Simulation summary

With r2SCAN, we obtain for HfO2 (space group Pmn21) (+1.12% shear strain between [100] and [010]) an energy relative to the unstrained cell of 0.399 meV/atom and a shear stress of 1.023 GPa. Calculations on Rh$_{5}$Cd (space group No. 123) (ε = +2.4% along [110], all other strain components zero) with PET-OMAD-S (machine-learned potential) yield an energy relative to the unstrained cell of 9.573 meV/atom and a uniaxial stress, positive in tension of 8.549 GPa.